Computed values

[GFN1-xTB (tight binding)] Al4PAs3 [R3m]: cell volume V (hexagonal axes) = 517.5 Å³, number of formula units Z = 3, volume per atom = 21.56 Å³
[GGA-PBE] Ir2Cu3Al3 [P-6m2]: volume of the conventional unit cell = 118.5 Å³, number of formula units Z = 1
[r2SCAN+rVV10] cesium lanthanum rhenium oxide Cs2LaReO6 [Fm-3m]: unit-cell volume (Z = 4) = 651.6 Å³, volume per atom = 16.29 Å³
[SevenNet-0 (machine-learned potential)] copper scandium oxide [P-6m2]: unit cell volume (4 atoms) = 50.94 Å³
[r²SCAN] MoCoCuAl6 intermetallic [I4mm]: conventional cell volume = 293.0 Å³, number of atoms in the cell = 18
[HSE] PdCu2Al3 intermetallic [P4/mmm]: conventional cell volume = 81.67 Å³, number of formula units Z = 1, volume per atom = 13.61 Å³
[GGA-PBE] AgCo3 intermetallic [Pm-3m]: volume of the conventional unit cell = 50.44 Å³, number of formula units Z = 1, volume per atom = 12.61 Å³
[HSE] lithium zirconium tantalum oxide Li5ZrTaO7 [C2/m]: conventional cell volume (56 atoms) = 549.4 Å³, volume per atom = 9.810 Å³
[HSE] CuAlSSe [C2]: volume of the unit cell (Z = 4) = 323.7 Å³
[vdW-DF3-opt1] Ti2Ru3AgAl2 [I-4m2]: cell volume = 227.7 Å³, number of formula units Z = 2, volume per atom = 14.23 Å³
[GGA-PBE] ordered Sc0.5In0.5N [P-3m1]: volume of the conventional unit cell (12 atoms) = 147.3 Å³
[PET-MAD-S 1.6 (machine-learned potential)] rock-salt tantalum carbide [Fm-3m]: conventional cell volume (8 atoms) = 88.81 Å³
[r²SCAN] palladium boride Pd6B [R-3]: unit cell volume (hexagonal axes) = 295.5 Å³, number of atoms in the cell = 21
[r²SCAN] lithium carbonate [Cmc2_1]: cell volume = 225.1 Å³, number of formula units Z = 4
[GGA-PBEsol] BaSr3Mg2P4 [Cm]: volume of the unit cell = 540.0 Å³, number of atoms in the cell = 20
[GFN1-xTB (tight binding)] Ag2HgI4 [P-42m]: unit cell volume (Z = 1) = 269.0 Å³, volume per atom = 38.43 Å³
[r2SCAN+U+rVV10] rubidium lithium molybdenum bromide RbLi2MoBr8 [P-1]: unit cell volume (12 atoms) = 347.0 Å³
[r2SCAN+U] lithium cobalt oxide LiCo2O3 [P-1]: cell volume V = 109.0 Å³, number of formula units Z = 2
[r²SCAN] beryllium mercury telluride BeHg3Te4 [I-42m]: unit cell volume = 506.5 Å³, number of formula units Z = 2
[GGA-PBE] scandium aluminum indium nitride Sc3AlInN5 [Cm]: unit-cell volume (20 atoms) = 224.9 Å³, volume per atom = 11.25 Å³
[GGA-PBE] ordered Sn0.375Si0.375Ge0.25 [Cm]: volume of the conventional unit cell (16 atoms) = 429.1 Å³, volume per atom = 26.82 Å³
[r²SCAN] Sc2RhAl3 intermetallic [P6_3/mmc]: unit cell volume (Z = 4) = 410.9 Å³
[HSE] Lu4O4HF3 [Pm]: cell volume V (12 atoms) = 148.9 Å³
[PET-OMat-S (machine-learned potential)] MnNi5Pd2 intermetallic [I4/mmm]: unit cell volume (Z = 2) = 195.8 Å³
[GGA-PBEsol] Au2AgCu2In intermetallic [P-6m2]: unit cell volume (Z = 1) = 94.87 Å³
[PET-MAD (a learned potential that was trained on r2SCAN), at its own relaxed structure and not DFT's] bixbyite indium oxide: unit cell volume = 1047 Å³, number of formula units Z = 16
[PET-MAD-S 1.6 (machine-learned potential)] ZnSe [Fm-3m]: volume of the unit cell = 150.2 Å³, number of atoms in the cell = 8, volume per atom = 18.78 Å³
[r²SCAN] Na4Mg4Pb3 intermetallic [Pmmm]: unit cell volume = 305.0 Å³, number of atoms in the cell = 11
[r2SCAN+rVV10] potassium thallium chloride K4TlCl5 [I4/m]: conventional cell volume (20 atoms) = 614.0 Å³
[GGA-PBEsol] InGa5P3As3 [P3m1]: unit cell volume = 266.3 Å³, number of formula units Z = 1, volume per atom = 22.19 Å³
[GGA-PBEsol] beryllium mercury zinc telluride BeHg2ZnTe4 [R3m]: cell volume V (hexagonal axes) = 710.8 Å³, number of formula units Z = 3
[r2SCAN+U] cubic perovskite potassium nickel trifluoride: unit cell volume (Z = 1) = 64.75 Å³